Simulation summary

Task: estimate the DFT-r2SCAN result for the (110) surface of Th3As4 (space group P4/nmm).
Answer: specific surface energy 0.88 J m-2

Q: What does r²SCAN+rVV10 give for Ba4GeP4 (space group P-43n)?
A: The shear modulus is 23 GPa and the Young's modulus of elasticity is 59 GPa.

Q: What does PET-OMat-S (machine-learned potential) give for CoPtGe8 (space group C222)?
A: The arithmetic mean of the Voigt and Reuss shear moduli is 38.46 GPa, the Young's modulus (Voigt–Reuss–Hill average) is 98.40 GPa, the Poisson's ratio (Hill) is 0.279, the isotropic aggregate V_P is 3.975 km/s, the v_t (polycrystal) is 2.200 km/s and the elastic-constant Debye temperature T_D is 281.4 K.

Q: What does DFT-PBEsol give for BaAg2GeSe3S (space group Cm) ((010)-plane biaxial strain: +1.5%, cell clamped out of plane)?
A: The electronic density of states near the Fermi level (within about 0.2 eV) is 0.012 states/eV per atom, the E_strain is 3.362 meV atom⁻¹ and the mean in-plane normal stress in the tension-positive convention is 1.457 GPa.

Q: What does DFT-PBEsol give for CaN6 (space group Fddd) ((100)-plane biaxial strain: -3.6%, cell clamped out of plane)?
A: The E_strain is 13.80 meV atom⁻¹ and the mean in-plane normal stress in the tension-positive convention is -4.854 GPa.

Q: What does DFT-r2SCAN give for La3BeCrS7 (space group P63)?
A: The La-site V_zz is 11.7 ×10²¹ V/m², the La-site field-gradient asymmetry parameter is 0.47, the absolute value of eQV_zz/h at the lanthanum nucleus is 58.1 MHz, the highest nuclear quadrupole resonance frequency of lanthanum is 12.2 MHz, the Be-site V_zz is 0.036 ×10²¹ V/m² and the Be-site field-gradient asymmetry parameter is 0.00.

Q: What does DFT-r2SCAN give for NbRh6Ga5 (space group Immm)?
A: The average volume per atom is 14.0 Å^3/atom.

Task: estimate the DFT-r2SCAN result for Sr3HgN (space group Pm-3m).
Answer: bulk modulus B_0 42 GPa

Q: What does r²SCAN+rVV10 give for Mg(0001) on top of Sc2O3(110) (remark: this method failed a lab check: a work of adhesion's change between two substrates)?
A: The ideal work of separation is 0.84 J m-2, the min(W_sep, 2γ_metal) is 0.84 J m-2 and the contact angle is 75 °.

Q: What does DFT-r2SCAN give for Sr2Cu2Cr2TeS5 (space group Pm) (on the lattice of Ba2Cu2Cr2TeS5)?
A: The net magnetic moment μ is 0.50 μB/atom.

Task: estimate the PET-MAD-S 1.6 (machine-learned potential) result for RbCaH2F (space group P4/mmm) (remark: without LO-TO splitting).
Answer: ω_max(Γ) 1159 cm^-1

Task: estimate the r²SCAN+rVV10 result for ScSBr (space group Pmmn).
Answer: ΔE_f -2.11 eV per atom